Simulation summary

magnesium mercury cadmium selenide (MgHgCd2Se4) (I-42m), missing magnesium atom (v_Mg), in the growth that favours it most by r2SCAN+rVV10 with HSE06 band edges (remark: further charges may be stable) → defect formation energy E^f for a mid-gap Fermi level 1.68 eV
wurtzite InP (P6_3mc), europium dopant on an indium site (Eu_In), in the growth that favours it most by r2SCAN+rVV10 with HSE06 band edges → defect formation energy E^f for a mid-gap Fermi level 1.95 eV
Cu3GaAl2Se6 (C2), F on Se's site, site 4c at 0.25 0.38 0.0, in the growth that favours it most by r2SCAN with HSE06 band edges (remark: further charges may be stable) → defect formation energy E^f for a mid-gap Fermi level 2.31 eV
alpha-Si3N4 (P31c), Sn on Si's site, site 6c at 0.08 0.51 0, in the growth that favours it most by r2SCAN with HSE06 band edges → defect formation energy E^f for a mid-gap Fermi level 2.81 eV
Cu2GaAlSe2S2 (C2), silicon dopant on a gallium site (Si_Ga), in the growth that favours it most by r2SCAN with HSE06 band edges (remark: further charges may be stable) → defect formation energy E^f for a mid-gap Fermi level 0.63 eV
orthorhombic antiperovskite Ca3SiO (Pnma), hydrogen interstitial defect (H_i), in the growth that favours it most by r2SCAN with HSE06 band edges (remark: further charges may be stable) → defect formation energy E^f for a mid-gap Fermi level 1.02 eV
lanthanum scandium aluminum oxide (La2ScAlO6) (P2_1/c), zirconium dopant on a scandium site (Zr_Sc), in the growth that favours it most by r2SCAN with HSE06 band edges (remark: further charges may be stable) → defect formation energy E^f for a mid-gap Fermi level -1.01 eV
Sr2GeO4 (Pna2_1), fluorine dopant on an oxygen site (F_O), site 4a at 0.14 0.33 0.61, in the growth that favours it most by r2SCAN with HSE06 band edges → defect formation energy E^f for a mid-gap Fermi level 0.56 eV